First-principles data

* NiAs-type MnSb: r2SCAN one-dimensional r.m.s. amplitude of vibration of manganese atoms at 298 K 0.095 Å, one-dimensional r.m.s. amplitude of vibration of antimony atoms at 298 K 0.093 Å
* orthorhombic K2O2Zn in Ibam: r2SCAN one-dimensional r.m.s. amplitude of vibration of potassium atoms at 298 K 0.153 Å, one-dimensional r.m.s. amplitude of vibration of zinc atoms at 298 K 0.117 Å, one-dimensional r.m.s. amplitude of vibration of oxygen atoms at 298 K 0.125 Å
* perovskite CrMn2O6Sb: r²SCAN+U one-dimensional r.m.s. amplitude of vibration of manganese atoms at 298 K 0.081 Å, one-dimensional r.m.s. amplitude of vibration of chromium atoms at 298 K 0.055 Å, one-dimensional r.m.s. amplitude of vibration of antimony atoms at 298 K 0.052 Å, one-dimensional r.m.s. amplitude of vibration of oxygen atoms at 298 K 0.081 Å
* stannite Cu2MnSe4Sn in I-42m: r2SCAN one-dimensional r.m.s. amplitude of vibration of copper atoms at 298 K 0.141 Å, one-dimensional r.m.s. amplitude of vibration of manganese atoms at 298 K 0.122 Å, one-dimensional r.m.s. amplitude of vibration of tin atoms at 298 K 0.103 Å, one-dimensional r.m.s. amplitude of vibration of selenium atoms at 298 K 0.109 Å
* triclinic Dy2O14S2Te2Zn in P-1: r2SCAN one-dimensional r.m.s. amplitude of vibration of dysprosium atoms at 298 K 0.079 Å, one-dimensional r.m.s. amplitude of vibration of zinc atoms at 298 K 0.090 Å, one-dimensional r.m.s. amplitude of vibration of tellurium atoms at 298 K 0.082 Å, one-dimensional r.m.s. amplitude of vibration of sulfur atoms at 298 K 0.083 Å, one-dimensional r.m.s. amplitude of vibration of oxygen atoms at 298 K 0.107 Å
* tetragonal HfO8Zr3 in I-42m: r2SCAN one-dimensional r.m.s. amplitude of vibration of hafnium atoms at 298 K 0.067 Å, one-dimensional r.m.s. amplitude of vibration of zirconium atoms at 298 K 0.066 Å, one-dimensional r.m.s. amplitude of vibration of oxygen atoms at 298 K 0.082 Å
* foordite Nb2O6Sn: r2SCAN one-dimensional r.m.s. amplitude of vibration of tin atoms at 298 K 0.099 Å, one-dimensional r.m.s. amplitude of vibration of niobium atoms at 298 K 0.063 Å, one-dimensional r.m.s. amplitude of vibration of oxygen atoms at 298 K 0.085 Å
* orthorhombic Ba2O4Si in Pnma: r2SCAN one-dimensional r.m.s. amplitude of vibration of barium atoms at 298 K 0.092 Å, one-dimensional r.m.s. amplitude of vibration of silicon atoms at 298 K 0.073 Å, one-dimensional r.m.s. amplitude of vibration of oxygen atoms at 298 K 0.114 Å
* TlBi2Cl7 in P-1: r²SCAN+rVV10 one-dimensional r.m.s. amplitude of vibration of thallium atoms at 298 K 0.224 Å, one-dimensional r.m.s. amplitude of vibration of bismuth atoms at 298 K 0.144 Å, one-dimensional r.m.s. amplitude of vibration of chlorine atoms at 298 K 0.182 Å
* rhombohedral Ca3Pd2 in R-3: r2SCAN one-dimensional r.m.s. amplitude of vibration of calcium atoms at 298 K 0.116 Å, one-dimensional r.m.s. amplitude of vibration of palladium atoms at 298 K 0.125 Å
* β-C2CuRb: r2SCAN one-dimensional r.m.s. amplitude of vibration of rubidium atoms at 298 K 0.203 Å, one-dimensional r.m.s. amplitude of vibration of copper atoms at 298 K 0.156 Å, one-dimensional r.m.s. amplitude of vibration of carbon atoms at 298 K 0.149 Å
* monoclinic Fe3Ge2O8 in P2_1/c: r²SCAN+U one-dimensional r.m.s. amplitude of vibration of iron atoms at 298 K 0.070 Å, one-dimensional r.m.s. amplitude of vibration of germanium atoms at 298 K 0.062 Å, one-dimensional r.m.s. amplitude of vibration of oxygen atoms at 298 K 0.078 Å
* orthorhombic MgO4W in Pbcn: r2SCAN one-dimensional r.m.s. amplitude of vibration of magnesium atoms at 298 K 0.079 Å, one-dimensional r.m.s. amplitude of vibration of tungsten atoms at 298 K 0.057 Å, one-dimensional r.m.s. amplitude of vibration of oxygen atoms at 298 K 0.078 Å
* rhombohedral HgInPSe in R3m: r²SCAN+rVV10 one-dimensional r.m.s. amplitude of vibration of mercury atoms at 298 K 0.188 Å, one-dimensional r.m.s. amplitude of vibration of indium atoms at 298 K 0.118 Å, one-dimensional r.m.s. amplitude of vibration of phosphorus atoms at 298 K 0.112 Å, one-dimensional r.m.s. amplitude of vibration of selenium atoms at 298 K 0.138 Å
* antiperovskite AlCDy3: r2SCAN one-dimensional r.m.s. amplitude of vibration of dysprosium atoms at 298 K 0.092 Å, one-dimensional r.m.s. amplitude of vibration of aluminum atoms at 298 K 0.096 Å, one-dimensional r.m.s. amplitude of vibration of carbon atoms at 298 K 0.074 Å
* 2H-NbSe2 in P6_3/mmc: r²SCAN+rVV10 one-dimensional r.m.s. amplitude of vibration of niobium atoms at 298 K 0.082 Å, one-dimensional r.m.s. amplitude of vibration of selenium atoms at 298 K 0.089 Å
* rhombohedral MnNi2O6Sn in R3: r²SCAN+U one-dimensional r.m.s. amplitude of vibration of nickel atoms at 298 K 0.061 Å, one-dimensional r.m.s. amplitude of vibration of manganese atoms at 298 K 0.052 Å, one-dimensional r.m.s. amplitude of vibration of tin atoms at 298 K 0.054 Å, one-dimensional r.m.s. amplitude of vibration of oxygen atoms at 298 K 0.067 Å
* AuCu3-type In3Sc: r2SCAN one-dimensional r.m.s. amplitude of vibration of scandium atoms at 298 K 0.104 Å, one-dimensional r.m.s. amplitude of vibration of indium atoms at 298 K 0.104 Å
* monoclinic Ba2MgN4Re in P2_1/m: r2SCAN one-dimensional r.m.s. amplitude of vibration of barium atoms at 298 K 0.087 Å, one-dimensional r.m.s. amplitude of vibration of magnesium atoms at 298 K 0.078 Å, one-dimensional r.m.s. amplitude of vibration of rhenium atoms at 298 K 0.062 Å, one-dimensional r.m.s. amplitude of vibration of nitrogen atoms at 298 K 0.093 Å
* Sr2CaAs2 in Ibam: r²SCAN+rVV10 one-dimensional r.m.s. amplitude of vibration of strontium atoms at 298 K 0.123 Å, one-dimensional r.m.s. amplitude of vibration of calcium atoms at 298 K 0.115 Å, one-dimensional r.m.s. amplitude of vibration of arsenic atoms at 298 K 0.110 Å
* CaO2 in C2/c: r2SCAN one-dimensional r.m.s. amplitude of vibration of calcium atoms at 298 K 0.078 Å, one-dimensional r.m.s. amplitude of vibration of oxygen atoms at 298 K 0.089 Å
* KCa(CO3)F in P-6m2: r2SCAN one-dimensional r.m.s. amplitude of vibration of potassium atoms at 298 K 0.121 Å, one-dimensional r.m.s. amplitude of vibration of calcium atoms at 298 K 0.091 Å, one-dimensional r.m.s. amplitude of vibration of carbon atoms at 298 K 0.093 Å, one-dimensional r.m.s. amplitude of vibration of oxygen atoms at 298 K 0.121 Å, one-dimensional r.m.s. amplitude of vibration of fluorine atoms at 298 K 0.150 Å
* L21 Ag2GdIn: r2SCAN one-dimensional r.m.s. amplitude of vibration of gadolinium atoms at 298 K 0.109 Å, one-dimensional r.m.s. amplitude of vibration of silver atoms at 298 K 0.137 Å, one-dimensional r.m.s. amplitude of vibration of indium atoms at 298 K 0.101 Å
* C14 ZrAl2 in P63/mmc: r2SCAN one-dimensional r.m.s. amplitude of vibration of zirconium atoms at 298 K 0.060 Å, one-dimensional r.m.s. amplitude of vibration of aluminum atoms at 298 K 0.073 Å
* rhombohedral SnTe in R3m: r²SCAN+rVV10 one-dimensional r.m.s. amplitude of vibration of tin atoms at 298 K 0.130 Å, one-dimensional r.m.s. amplitude of vibration of tellurium atoms at 298 K 0.108 Å
* YGaSi in Imma: r2SCAN one-dimensional r.m.s. amplitude of vibration of yttrium atoms at 298 K 0.076 Å, one-dimensional r.m.s. amplitude of vibration of gallium atoms at 298 K 0.100 Å, one-dimensional r.m.s. amplitude of vibration of silicon atoms at 298 K 0.082 Å
* orthorhombic AlBr4K in Pnna: r²SCAN+rVV10 one-dimensional r.m.s. amplitude of vibration of potassium atoms at 298 K 0.189 Å, one-dimensional r.m.s. amplitude of vibration of aluminum atoms at 298 K 0.160 Å, one-dimensional r.m.s. amplitude of vibration of bromine atoms at 298 K 0.191 Å
* CsMnP in P4/nmm: r²SCAN+rVV10 one-dimensional r.m.s. amplitude of vibration of cesium atoms at 298 K 0.123 Å, one-dimensional r.m.s. amplitude of vibration of manganese atoms at 298 K 0.096 Å, one-dimensional r.m.s. amplitude of vibration of phosphorus atoms at 298 K 0.098 Å
* monoclinic Ca3P4Zn2 in C2/m: r2SCAN one-dimensional r.m.s. amplitude of vibration of calcium atoms at 298 K 0.096 Å, one-dimensional r.m.s. amplitude of vibration of zinc atoms at 298 K 0.095 Å, one-dimensional r.m.s. amplitude of vibration of phosphorus atoms at 298 K 0.089 Å
* monoclinic Ag2F6Ge in P2_1/c: r2SCAN one-dimensional r.m.s. amplitude of vibration of silver atoms at 298 K 0.196 Å, one-dimensional r.m.s. amplitude of vibration of germanium atoms at 298 K 0.164 Å, one-dimensional r.m.s. amplitude of vibration of fluorine atoms at 298 K 0.209 Å
* orthorhombic BaSi2: r2SCAN one-dimensional r.m.s. amplitude of vibration of barium atoms at 298 K 0.113 Å, one-dimensional r.m.s. amplitude of vibration of silicon atoms at 298 K 0.118 Å
* Ga5P3Se3 in Pmm2: r2SCAN one-dimensional r.m.s. amplitude of vibration of gallium atoms at 298 K 0.091 Å, one-dimensional r.m.s. amplitude of vibration of phosphorus atoms at 298 K 0.083 Å, one-dimensional r.m.s. amplitude of vibration of selenium atoms at 298 K 0.099 Å